formula  symmetry  functional  remark  result
Mg3Zn15Ge2F40  Pm  hybrid DFT (HSE06)  -  cell volume 721.2 Å³; number of formula units Z 1; volume per atom 12.02 Å³
zinc hafnium ruthenium oxide Zn16Hf7RuO32  C2/m  r²SCANh  -  unit cell volume (Z = 2) 1404 Å³
lithium copper hydride LiCuH  P4/mmm  r²SCAN+SOC  -  volume of the conventional unit cell (3 atoms) 27.93 Å³
Co-Cu-Au-In compound Co2CuAu3In6  P2/m  DFT-PBE  -  unit cell volume 250.1 Å³; number of atoms in the cell 12; volume per atom 20.85 Å³
YFeB2O6  R-3  PET-OMat-S (machine-learned potential)  not the ground state  unit-cell volume (hexagonal axes, 30 atoms) 318.6 Å³
CaGeF4  P4/nmm  PBE+D3(BJ)  -  conventional cell volume 165.4 Å³; number of atoms in the cell 12
tantalum titanium silicide TaTiSi4  C2/m  DFT-PBEsol  -  volume of the unit cell (Z = 2) 170.2 Å³
Pm-Mg-Al compound PmMg16Al12  I-43m  DFT (r2SCAN)  -  cell volume V 1152 Å³; number of formula units Z 2
BaCaMg2In2  P-3m1  LAK  -  unit-cell volume 195.2 Å³; number of atoms in the cell 6
Ta4RuCo  I422  PET-OMat-S (machine-learned potential)  -  cell volume 198.0 Å³; number of atoms in the cell 12
strontium tantalum vanadium oxide SrTa2V2O11  Cm  DFT (r2SCAN)  -  unit cell volume (32 atoms) 474.9 Å³
palladium ruthenium germanide PdRu5Ge3  Amm2  DFT (LDA)  -  unit-cell volume (18 atoms) 251.0 Å³
InAlPAs  P3m1  GFN1-xTB (tight binding)  -  unit cell volume (4 atoms) 94.39 Å³; volume per atom 23.60 Å³
Tl2CuMnCl6  P4/mnc  r²SCAN+U  -  conventional cell volume (20 atoms) 488.2 Å³
Pb4Se2STe  Cm  r²SCAN+rVV10+SOC  -  unit cell volume 469.4 Å³; number of formula units Z 2
Mn3Ge7  Im-3m  DFT (r2SCAN)  -  cell volume (40 atoms) 630.8 Å³
LaBe2PN4  P3121  DFT (r2SCAN)  -  volume of the unit cell 247.2 Å³; number of atoms in the cell 24
Ba-Mg-Au compound BaMgAu2  R-3m  DFT-PBEsol  -  volume of the unit cell (hexagonal axes, Z = 3) 312.3 Å³
K2NaInSb2  Cmce  r²SCAN+rVV10  -  cell volume 1597 Å³; number of atoms in the cell 48
Ag2AlBO4  Pca21  DFT (r2SCAN)  -  unit cell volume (64 atoms) 698.9 Å³
BaCdOSe  P63mc  MACE-MPA-0 (machine-learned potential)  -  unit cell volume 211.1 Å³; number of atoms in the cell 8; volume per atom 26.38 Å³
gold titanium arsenide AuTi2As3  P-4m2  rSCAN  -  unit cell volume 103.9 Å³; number of atoms in the cell 6
strontium tin selenide SrSn3Se4  R3m  r²SCAN+rVV10  -  volume of the unit cell (hexagonal axes, Z = 3) 684.2 Å³; volume per atom 28.51 Å³
TiTaGe2  R-3m  PET-OMAD-S (machine-learned potential)  -  volume of the conventional unit cell (hexagonal axes) 205.4 Å³; number of atoms in the cell 12